Nb14WIn [P4/mmm] was studied in r²SCAN, where its zz component of the In electric-field-gradient tensor in its principal axis system equals -0.66 ×10²¹ V/m², its asymmetry parameter of the electric field gradient at In equals 0.00, its absolute value of eQV_zz/h at the indium nucleus equals 12.4 MHz and its highest nuclear quadrupole resonance frequency of indium equals 2.07 MHz.